CsAgAu₂Te₂ [Cccm] by r2SCAN+rVV10 => cell volume (Z = 4) 752.2 Å³
PdAu6In2 [C2/m] by r²SCAN => cell volume (Z = 2) 322.1 Å³
Cs₂PbCuCl₅ [Cmc2₁] by r2SCAN+rVV10 => cell volume 1100 Å³, number of formula units Z 4, volume per atom 30.56 Å³
MoSSe [Cm] by PBE+D3(BJ) => cell volume 221.5 Å³, number of atoms in the cell 12, volume per atom 18.46 Å³
InScO₃ [P6₃/mmc] by PW91 => cell volume 132.7 Å³, number of atoms in the cell 10
TaTi6 [I4/mmm] by HISS => cell volume 244.3 Å³, number of atoms in the cell 14
CaLaIr₄ [F4̄3m] by r²SCAN => cell volume (Z = 4) 443.8 Å³, volume per atom 18.49 Å³
CsMnBr3 [P63/mmc] by r2SCAN+U => cell volume 337.2 Å³, number of formula units Z 2
In₃GaAl₂As₆ [P3m1] by PET-OMAD-S (machine-learned potential) => cell volume (Z = 1) 306.1 Å³, volume per atom 25.51 Å³
Tm8Ru3Pt21 [Fm-3m] by r²SCAN => cell volume (Z = 8) 4252 Å³, volume per atom 16.61 Å³
TlGeClF₂ [P2₁/m] by r2SCAN+rVV10 => cell volume (Z = 2) 217.4 Å³
Ir₄Pt₆Ni₂CuAu₃ [P1] by r²SCAN => cell volume (16 atoms) 234.7 Å³
Pb2Sn2S3Te [Amm2] by r2SCAN+rVV10+SOC => cell volume (16 atoms) 427.3 Å³
Heusler LiPd₂Si by r²SCAN => cell volume 206.1 Å³, number of formula units Z 4
PdAu₂Ga [Fmmm] by r²SCAN => cell volume (32 atoms) 521.5 Å³
PrFe₄P₁₂ [Im3̄] by r2SCAN0 => cell volume 466.1 Å³, number of atoms in the cell 34, volume per atom 13.71 Å³